Computed values

PBE predicts that NaLiCO3 (C2/m) has a cell volume of 271.4 Å³, a number of atoms in the cell of 24 and a volume per atom of 11.31 Å³.

PBEsol gives GaB$_2$As$_2$Sb (#119) a cell volume (12 atoms) of 215.0 Å³.

HSE06 predicts that Ba$_3$SrTa$_2$O$_9$ (#164) has a unit cell volume of 233.3 Å³, a number of atoms in the cell of 15 and a volume per atom of 15.55 Å³.

r2SCAN gives Na4Ba5W7O28 (P2) a cell volume V (44 atoms) of 742.7 Å³.

r²SCAN+rVV10 predicts that HgTiI$_3$ (#188) has a unit-cell volume of 409.7 Å³ and a number of atoms in the cell of 10.

HSE06 gives Y2TeSe2 (Immm) a unit cell volume of 321.7 Å³ and a number of formula units Z of 2.

PBEsol gives Ta$_4$GaTe$_4$S$_4$ (#216) a conventional cell volume (52 atoms) of 1255 Å³ and a volume per atom of 24.13 Å³.

PET-OMAD-S (machine-learned potential) gives K$_3$Mg$_2$F$_7$ (#139) a unit cell volume (Z = 2) of 333.9 Å³.

r²SCAN+D3(BJ)-ATM gives C$_{18}$H$_{12}$ClN$_3$O$_3$ (#2) a cell volume V of 741.6 Å³ and a number of atoms in the cell of 74.

SevenNet-0+D3(BJ) (machine-learned potential) predicts that Cs$_2$CdS$_2$ (#72) has a unit cell volume of 682.5 Å³, a number of formula units Z of 4 and a volume per atom of 34.13 Å³.

HSE06 predicts that Mg$_6$Ti$_2$NbPb$_3$ (#12) has a cell volume V of 488.0 Å³ and a number of formula units Z of 2.

PBEsol gives La3CuSnSe7 (lanthanum copper tin selenide) (P6_3) a cell volume (Z = 2) of 609.9 Å³ and a volume per atom of 25.41 Å³.

rev-vdW-DF2 predicts that chromium dioxide (#160) has a volume of the unit cell (hexagonal axes, 9 atoms) of 86.37 Å³.

MACE-MPA-0 (machine-learned potential) predicts that bismuth vanadate (#10) (remark: doubtful: it relaxed to a cell whose proportions differ from the given one's by over 8%) has a cell volume V (Z = 1) of 77.45 Å³ and a volume per atom of 12.91 Å³.

PET-MAD-S 1.6 (machine-learned potential) gives Ag$_4$BaN$_2$ (#141) a unit cell volume (Z = 4) of 531.0 Å³.

r2SCAN predicts that BaCdOTe (Cmc21) has a cell volume (16 atoms) of 465.4 Å³.

r2SCAN predicts that Y$_5$PtS$_4$ (#139) has a unit cell volume (20 atoms) of 440.0 Å³.

SevenNet-l3i5 (machine-learned potential) predicts that ZnHgAsBr (#156) has a volume of the unit cell (4 atoms) of 115.6 Å³.

r2SCAN gives ZnIn2SiN4 (Pc) a unit cell volume of 202.7 Å³ and a number of atoms in the cell of 16.

SevenNet-0 (machine-learned potential) predicts that YLiTi2O6 (Pmn21) has a cell volume of 222.6 Å³ and a number of atoms in the cell of 20.

GFN1-xTB (tight binding) gives B$_6$NP$_2$As$_3$ (#156) a unit cell volume of 139.1 Å³, a number of atoms in the cell of 12 and a volume per atom of 11.59 Å³.

r²SCAN+rVV10 gives Ba3GeTe4 (Pmn21) a unit cell volume (16 atoms) of 655.4 Å³.

r2SCAN predicts that BaBe$_2$(BO$_3$)$_2$ (#5) has a unit cell volume of 240.9 Å³ and a number of formula units Z of 2.

LDA+U predicts that Li$_8$SnSiO$_8$ (#38) has a volume of the unit cell of 341.5 Å³, a number of formula units Z of 2 and a volume per atom of 9.486 Å³.